compound  symmetry  functional  result
Cs3Bi7O9Te3  P-3  r2SCAN  cell volume (Z = 2) 1299 Å³
W3VGeSi7  I4mm  PET-OMAD-S (machine-learned potential)  volume of the conventional unit cell (Z = 2) 320.9 Å³
Zr3Pb3C4Ge2  P3m1  r2SCAN+rVV10  unit-cell volume (Z = 1) 242.3 Å³; volume per atom 20.19 Å³
Ca4Mg3  R-3  PBEsol  conventional cell volume (hexagonal axes, 42 atoms) 1329 Å³
Cs2NaSbBr6  Fm-3m  r2SCAN+rVV10  unit cell volume 1420 Å³; number of atoms in the cell 40
ZrNbCr4  F-43m  r2SCAN  unit-cell volume (24 atoms) 344.2 Å³
zinc selenide  P63/mmc  PBE+D3(BJ)  cell volume 74.33 Å³; number of formula units Z 2
Tb2FeSi2  C2/m  r2SCAN  unit cell volume (Z = 4) 391.0 Å³
TiCu2Ni3  Imm2  r2SCAN  unit-cell volume 141.5 Å³; number of formula units Z 2
Pt2AuTe6  P-31m  PBEsol  conventional cell volume (9 atoms) 221.6 Å³
La2CuSi  R3m  r2SCAN  volume of the conventional unit cell (hexagonal axes, 12 atoms) 285.3 Å³; volume per atom 23.77 Å³
UAl2Si2  Cmmm  r2SCAN  volume of the unit cell (20 atoms) 345.6 Å³
Ga3AlBSb5  Imm2  r2SCAN  volume of the unit cell (20 atoms) 533.4 Å³
CsPbSe3  P-1  PBEsol  conventional cell volume (10 atoms) 362.3 Å³
ScInO3  P63/mmc  PBEsol  unit cell volume (10 atoms) 127.8 Å³; volume per atom 12.78 Å³
GaAlSb2  R3m  MACE-MPA-0 (machine-learned potential)  unit cell volume (hexagonal axes) 358.4 Å³; number of formula units Z 3